DFT results

ordered Zr1.5Ti0.5Sb in Immm by r²SCAN => bulk modulus 116 GPa
AgPS4 in P-1 by r²SCAN+rVV10 => energy above the ground-state hull 89 meV/atom, cohesive energy 3.28 eV atom⁻¹, D_calc 2.90 g/cm³